With HSE06, we obtain for ordered Sc3Al0.5Ga0.5Si2 in C2/m a unit cell volume (24 atoms) of 447.4 Å³ and a volume per atom of 18.64 Å³.
Calculations on spinel Ni3O4 with PBEsol yield a unit cell volume (56 atoms) of 515.3 Å³.
Calculations on KNa(NO3)2 in R3m with r2SCANh yield a unit cell volume (hexagonal axes) of 409.8 Å³, a number of atoms in the cell of 30 and a volume per atom of 13.66 Å³.
Calculations on Cr1 Mo1 Pt6 in P4/mmm with PBEsol yield a unit cell volume of 118.3 Å³ and a number of formula units Z of 1.
With r2SCAN+rVV10, we obtain for BiInSe3 in R-3m a unit cell volume (hexagonal axes, Z = 6) of 815.1 Å³.
With r2SCAN+rVV10, we obtain for Rh5 Sn1 in Cmmm a unit cell volume (Z = 2) of 173.7 Å³.
Calculations on Mn1 Na1 Ni1 O4 in Imma with PBE+U yield a unit cell volume (28 atoms) of 316.4 Å³.
With PBEsol, we obtain for C1 Cu1 Li1 Y2 in P4/mmm a unit cell volume (5 atoms) of 92.63 Å³.
With MACE-MPA-0 (a learned potential that was trained on PBE), at its own relaxed structure and not DFT's, we obtain for Co1 Sc2 in I4/mcm a unit cell volume (Z = 4) of 218.2 Å³.
Calculations on Ag with RPBE yield a unit cell volume of 74.59 Å³ and a number of atoms in the cell of 4.
Calculations on In1 O7 Sc1 Si2 in C2/c with PBE yield a unit cell volume (Z = 4) of 534.2 Å³ and a volume per atom of 12.14 Å³.
Calculations on Hf1 O8 Si2 Sn1 in Pm with MACE-MPA-0 (machine-learned potential) yield a unit cell volume (12 atoms) of 122.7 Å³.